DFT results

compound; system; functional; remark; result
amorphous Hf12.5Al25O62.5; Rh_Al, site-averaged, EF at VBM, μ from fcc Rh and fcc Al; r²SCAN; "the same calculation in HSE06 failed its lab check; a learned potential made the glass"; "formation energy (charge +1) 6.12 eV; formation energy (charge 0) 7.03 eV; formation energy (charge -1) 9.28 eV; formation energy (charge -2) 12.63 eV"
amorphous Zr18.18Al18.18O63.64; In_Al, site-averaged, EF at the VBM, chemical potentials from tetragonal In and fcc Al; r²SCAN; "the same calculation in HSE06 failed its lab check; a learned potential made the glass"; "formation energy (charge +1) 4.14 eV; formation energy (charge 0) 4.28 eV; formation energy (charge -1) 8.20 eV; formation energy (charge -2) 11.29 eV"
amorphous Ta28.57O71.43; H_O, site-averaged, electron reservoir at the VBM and atomic reservoirs of H2 and O2 molecules; r²SCAN; "the same calculation in HSE06 failed its lab check; a learned potential made the glass"; "formation energy (charge +1) 1.68 eV; formation energy (charge 0) 5.27 eV; formation energy (charge -1) 8.92 eV"